[r2SCAN meta-GGA] Sr3CuAg2 [No. 62]: mean Bader basin volume (Sr) = 24.1 Å³, mean Bader basin volume (Cu) = 26.7 Å³, mean Bader basin volume (Ag) = 43.3 Å³
[r2SCAN meta-GGA] CaMnRhP2 [No. 119], [100] axis strained uniaxially by -0.5%: lowest optical phonon at the zone centre (negative if imaginary) = 172.5 cm⁻¹
[r2SCAN meta-GGA] Nb6RhSn [No. 200] (remark: metallic, and in good metals electrons carry most of the heat): bulk over shear modulus = 2.56, longitudinal sound speed = 5.60 km/s, transverse sound speed = 2.84 km/s, mean sound speed = 3.18 km/s, Debye temperature = 362 K, minimum lattice thermal conductivity = 0.92 W/(m K)
[r²SCAN+rVV10] Ag5GeTe6 [No. 12]: mean Bader charge (Ag) = 0.18 e, mean Bader charge (Ge) = 0.42 e, mean Bader charge (Te) = -0.22 e
[r2SCAN meta-GGA] K2YTlI6 [R3]: lowest optical phonon at the zone centre (negative if imaginary) = 28.09 cm⁻¹, mean electronic relative permittivity = 3.485, long-wavelength refractive index (mean over directions) = 1.867, birefringence (extraordinary less ordinary index) = 0.004
[r2SCAN meta-GGA] wurtzite BeO, fluorine incorporated on the oxygen sublattice paired with the oxygen vacancy (F_O–V_O): binding energy (positive if they attract) (F_O(+1) + v_O(+2) → F_O–v_O(+3)) = -1.14 eV, binding energy (positive if they attract) (F_O(+1) + v_O(0) → F_O–v_O(+1)) = 0.07 eV, binding energy (positive if they attract) (F_O(0) + v_O(0) → F_O–v_O(0)) = 1.22 eV, binding energy (positive if they attract) (F_O(-1) + v_O(0) → F_O–v_O(-1)) = 1.30 eV
[HSE06 with spin–orbit coupling] ordered ZnSiAs1.5P0.5 [No. 5], n-type carriers: Seebeck coefficient at 900 K (doping 1e+18 per cm³) = -639 μV/K, Seebeck coefficient at 900 K (doping 1e+19 per cm³) = -442 μV/K, Seebeck coefficient at 900 K (doping 1e+20 per cm³) = -252 μV/K, Seebeck coefficient at 900 K (doping 1e+21 per cm³) = -110 μV/K
[r²SCAN+rVV10] orthorhombic V3B4(001) deposited on monoclinic Ba2Bi2O5(100): shortest distance across = 1.71 Å, interface dipole = 0.48 eV
[r²SCAN+rVV10] Tl2GeOS2 [No. 2]: quadrupole coupling size (O) = 5.48 MHz, highest NQR line (O) = 1.46 MHz
[r²SCAN+rVV10] amorphous Ta2O5 (remark: a learned potential made the glass): density = 7.66 g/cm³
[PBEsol+U] RbCrSe2 [No. 166], spiral magnetic structure, 90° turn angle: net magnetic moment = 0.00 μB per atom
[r²SCAN+U, at the ground state's structure] CaAl2O4 [No. 59]: estimated depth of Ce³⁺'s 5d level below the conduction band = 1.02 eV
[r²SCAN+U] Na3Ca2MoO6 [No. 12]: mean spins with what they induce (Mo) = 1 μB
[MACE-MPA-0 (machine-learned potential)] PuGe2 [No. 191] (remark: not the ground state): elastic constant C44 = 50.15 GPa, Poisson's ratio (Hill average) = 0.377, longitudinal speed of sound in a polycrystal = 3.400 km/s, transverse speed of sound in a polycrystal = 1.510 km/s, elastic Debye temperature = 182.9 K
[r²SCAN+D4] Nb2VSe8S [No. 11]: density = 5.86 g/cm³, energy above competing phases = 40 meV/atom, states at Fermi level = 0.17 per eV per atom
[r²SCAN+U] CrVO4-III, absolute temperature 300 K: median free path (heat carriers) = 77 nm, median speed (heat carriers) = 3.7 km/s, median lifetime (heat carriers) = 18 ps
[r²SCAN+U] SrMoF6 [No. 148]: electron mass (in the ab plane) = 48 m_e, electron mass (along c) = 20 m_e
[r2SCAN meta-GGA] ScZr2Ni [No. 63]: formation energy = -0.22 eV per atom
[r2SCAN meta-GGA] BaSrCaB2O6 [No. 8] (remark: without LO-TO splitting): highest zone-center phonon frequency = 1252 cm⁻¹
[r²SCAN+U and HSE06] Cr4OF11 [No. 1] (remark: signs depend on the cell's orientation): piezoelectric stress coefficient (e31) = -0.03 C/m², piezoelectric stress coefficient (e32) = -0.03 C/m², piezoelectric stress coefficient (e33) = -0.01 C/m², piezoelectric stress coefficient (e34) = 0.00 C/m², piezoelectric stress coefficient (e35) = -0.01 C/m², piezoelectric stress coefficient (e36) = -0.01 C/m²
[r2SCAN meta-GGA] Ca4Au3 [No. 166]: width of hyperbolic range = 0.00 eV, mean interband ε2 from 800 to 2500 nm = 42
[DFT (PBEsol)] Ho3Pt2Al4 [No. 189]: volume = 19.5 Å³ per atom
[r²SCAN+rVV10] PbMgSe2 [No. 59], sheared by +3% between the [010] and [100] axes: energy relative to the unstrained cell = 3.393 meV/atom, shear stress = 1.257 GPa
[r²SCAN with spin–orbit coupling] FeNi2Pt8 [No. 12]: spin magnetisation = 0.59 T